Calculated properties

DFT (r2SCAN) predicts that tetragonal CaAgScF6 (calcium silver scandium fluoride) (P42nm) (remark: signs depend on the cell's orientation) has a Pockels coefficient (r33) of 0.46 pm/V, a Pockels coefficient (r51) of -0.13 pm/V and a Pockels coefficient (r13) of -0.02 pm/V.
DFT (r2SCAN) gives Si3As4 (P-43m) (remark: signs depend on the cell's orientation) a Pockels coefficient (r41) of -3.74 pm/V.
DFT (r2SCAN) gives triclinic Sr2As6O11 (P1) (remark: signs depend on the cell's orientation) a Pockels coefficient (r23) of -2.12 pm/V, a Pockels coefficient (r32) of -1.94 pm/V, a Pockels coefficient (r42) of -1.46 pm/V, a Pockels coefficient (r33) of -1.38 pm/V, a Pockels coefficient (r22) of -1.36 pm/V and a Pockels coefficient (r61) of 1.26 pm/V.
DFT (r2SCAN) predicts that monoclinic Bi14O16(SeO4)5 (C2) (remark: signs depend on the cell's orientation) has a Pockels coefficient (r32) of 1.61 pm/V, a Pockels coefficient (r43) of 1.03 pm/V, a Pockels coefficient (r22) of 0.72 pm/V, a Pockels coefficient (r41) of 0.71 pm/V, a Pockels coefficient (r52) of 0.48 pm/V and a Pockels coefficient (r61) of -0.38 pm/V.
DFT (r2SCAN) predicts that RbOH (Cmc21) (remark: signs depend on the cell's orientation) has a Pockels coefficient (r23) of 1.99 pm/V, a Pockels coefficient (r13) of 1.41 pm/V, a Pockels coefficient (r42) of 0.86 pm/V, a Pockels coefficient (r33) of 0.71 pm/V and a Pockels coefficient (r51) of -0.44 pm/V.
DFT (r2SCAN) predicts that monoclinic YAgSeS (P21) (remark: signs depend on the cell's orientation) has a Pockels coefficient (r22) of 1.00 pm/V, a Pockels coefficient (r61) of -0.81 pm/V, a Pockels coefficient (r43) of 0.77 pm/V, a Pockels coefficient (r52) of 0.58 pm/V, a Pockels coefficient (r63) of 0.57 pm/V and a Pockels coefficient (r32) of 0.41 pm/V.
DFT (r2SCAN) predicts that kuksite (Pb3Zn3(TeO6)(PO4)2) (remark: signs depend on the cell's orientation) has a Pockels coefficient (r11) of 8.59 pm/V and a Pockels coefficient (r41) of 0.76 pm/V.
DFT (r2SCAN) predicts that triclinic ordered Hf0.875Ti0.125O2 (P1) (remark: signs depend on the cell's orientation) has a Pockels coefficient (r22) of 2.07 pm/V, a Pockels coefficient (r43) of 1.88 pm/V, a Pockels coefficient (r33) of -1.64 pm/V, a Pockels coefficient (r13) of 0.94 pm/V, a Pockels coefficient (r53) of -0.86 pm/V and a Pockels coefficient (r12) of -0.57 pm/V.
DFT (r2SCAN) predicts that monoclinic Pb4TiO6 (lead titanium oxide) (Cc) (remark: signs depend on the cell's orientation) has a Pockels coefficient (r33) of 5.80 pm/V, a Pockels coefficient (r11) of -3.70 pm/V, a Pockels coefficient (r23) of -2.35 pm/V, a Pockels coefficient (r13) of 1.92 pm/V, a Pockels coefficient (r62) of 1.73 pm/V and a Pockels coefficient (r31) of -0.70 pm/V.